Within DFT-r2SCAN, As$_{3}$Mo$_{2}$ in C2/m is found to have an atomic volume of 17.4 A^3/atom.